First-principles data

crystal & symmetry & functional & result \\
\hline
triclinic Ba7BiW16O48 & P1 & r2SCAN+U & volume of the unit cell 1116 Å³; number of formula units Z 1 \\
trigonal NbW3TiC5 & P3m1 & PET-OMat-S (machine-learned potential) & conventional cell volume 108.0 Å³; number of atoms in the cell 10 \\
orthorhombic TlInSeTe & Ima2 & PBE & cell volume 522.1 Å³; number of atoms in the cell 16 \\
Cu5Bi & C2/m & r2SCAN & unit cell volume (12 atoms) 171.5 Å³ \\
rhombohedral KGdO2 & R-3m & MACE-MPA-0 (machine-learned potential) & unit cell volume (hexagonal axes) 204.6 Å³; number of atoms in the cell 12 \\
monoclinic WReTe4 & Cm & LDA & cell volume V (12 atoms) 298.8 Å³; volume per atom 24.90 Å³ \\
monoclinic Sr2Ca4SeTe5 & C2/m & r2SCAN & cell volume 796.1 Å³; number of atoms in the cell 24 \\
monoclinic AlGaS2 & Cm & r2SCAN+D3(BJ) & cell volume V 520.2 Å³; number of formula units Z 6; volume per atom 21.68 Å³ \\